DFT results

| Crystal | Space group | System | Theory | Result | observed |
|---|---|---|---|---|---|
| ZrMgO3 | R3c, rhombohedral | - | DFT (r2SCAN) | optical permittivity ε_opt 4.02; ε_ion 14.3; index of refraction 2.00; birefringence magnitude 0.038; reflectance R (hν < E_g) 0.112; electronic polarizability α_e 6.88 Å³ per formula unit | - |
| Al5InP2As4 | P3m1, trigonal | under an applied pressure of 1.5 GPa | DD-RSH-CAM | calculated E_g 1.34 eV | - |
| ZrPu3K4S8 | R-3m, rhombohedral | - | r²SCAN+rVV10 | principal EFG component V_zz at the Zr site -0.45 ×10²¹ V/m²; EFG asymmetry (Zr) 0.00; size of the Zr NMR quadrupolar coupling C_Q 1.91 MHz; highest Zr NQR frequency 0.573 MHz | - |
| H2Pb3O3I2 | P-1 | neutral H vacancy, 40-atom cell | r²SCAN+rVV10 | calculated widest gap in the density of states around E_F 2.462 eV; calculated occupied-unoccupied gap 0.000 eV | - |
| zinc blende BP | F-43m, cubic | ε_biax = -3.6% in the (111) plane, all other strains zero | r²SCAN+D3(BJ) | calculated E_g 1.05 eV | unstrained BP (F-43m): band gap 2.1 eV |
| Cu2HPSe4 | P1 | - | SevenNet-0 (machine-learned potential) | lowest optical phonon frequency at Γ (imaginary shown as negative) 40.80 cm^-1 | - |
| ZnTi2(PO4)3 | R-3c | - | r²SCAN+U | Ti magnetic moment 0.38 Bohr magnetons | - |
| Cu2Sr3O5 | Immm, orthorhombic | - | DFT (r2SCAN) | cell volume per atom 13.9 Å³/atom | - |
| LaV0.375Y0.625O3 | Pnma | random alloy | r²SCAN+U | mean nearest-neighbor V–O bond distance 2.06 Å; mean nearest-neighbor Y–O bond distance 2.24 Å | - |
| GaBa2Si | Amm2, orthorhombic | - | DFT (r2SCAN) | cell volume per atom 33.7 Å³/atom | - |
| Au4Cs8Br3Cl | R-3m, rhombohedral | - | r²SCAN+rVV10 | energy above hull (E_hull) 79 meV atom⁻¹; cohesive energy 2.85 eV atom⁻¹; D_calc 4.83 g/cm^3; formation energy per atom including spin-orbit coupling -1.114 eV atom⁻¹ | - |
| VMnSe3 | P21/m, monoclinic | - | DFT-LDA | near-Fermi-level density of states (DOS, window half-width ≈ 0.2 eV) 0.719 states/eV per atom; maximum local spin moment 3.279 Bohr magnetons | - |